When Ba3AlSb3 (Cmce, orthorhombic) is calculated with r2SCAN+SOC (remark: The undoped crystal's own electrons and holes change the coefficient by 10 μV/K or more up to 10¹⁸ per cm³ at 600 K and up to 10¹⁹ at 900 K, and the second set's often at heavier doping and lower temperature too. Those values hang on the gap, and on giving electrons and holes the same relaxation time. r2SCAN usually makes a gap too narrow. HSE06 gives these bands a gap of 0.80 eV), the Sa (undoped, 300 K) is -522 μV K⁻¹, the Sa (undoped, 600 K) is -230 μV K⁻¹, the Sa (undoped, 900 K) is -152 μV K⁻¹ and the thermoelectric power of the undoped crystal parallel to the b axis at 600 K is 50 μV K⁻¹. When La2(SeO3)3 (Pnma, orthorhombic) is calculated with r2SCAN, the highest phonon frequency ω_max is 862 cm-1, the maximum longitudinal phonon frequency at the Gamma point is 862 cm-1, the phonon band centre is 336 cm-1, the Debye temperature from the first moment of the phonon density of states is 645 K, the widest phononic band gap is 162 cm-1 and the zero-point vibrational energy (ZPVE) is 62.5 meV per atom. We ran r2SCAN on hcp Co (under uniaxial strain of +2% in the [1-100] direction) (remark: doubtful: the result may have an error that comes from the set-up or the analysis; without LO-TO splitting) and found that its highest phonon wavenumber at q = 0 (without LO–TO splitting) is 136 cm-1. We ran r2SCAN on Ca2RuGa2 (Immm, orthorhombic) and found that its volume-normalised absorption cross-section of a small spherical particle in water over 400–700 nm is 18 μm²/μm³ and its volume-normalised absorption cross-section of a small spherical particle in water over 700–1350 nm is 5.3 μm²/μm³. When Zr5TaFe4 (P4/mmm, tetragonal) is calculated with r2SCAN, the G is 49.7 GPa, the Young modulus is 131 GPa, the ν is 0.32, the density is 8.37 g/cm³, the bulk modulus is 123 GPa and the universal anisotropy index A^U is 0.52. When Ta2VMn3 (P63/mmc, hexagonal) is calculated with r2SCAN, the Drude plasma frequency is 1.77 eV, the r.m.s. Fermi speed is 1.42 ×10⁵ m/s, the ρ0 × λ is 24.2 ×10⁻¹⁶ Ω m², the plasma frequency along the direction where it is lowest is 1.52 eV, the ωp,max is 2.20 eV and the ρ0λ along the best axis is 16.4 ×10⁻¹⁶ Ω m². When MnNiSi (P-62m, hexagonal) is calculated with r2SCAN, the colour parameter L* is 74, the CIELAB a* is 1, the colour coordinate b* is -2 and the C*ab is 2. We ran HSE06 without spin-orbit coupling, at 300 K on BaS3 (P-421m, tetragonal) (carriers: holes) and found that its density of states effective mass of holes mdh from HSE06 neglecting spin-orbit interaction is 2.38 m_e.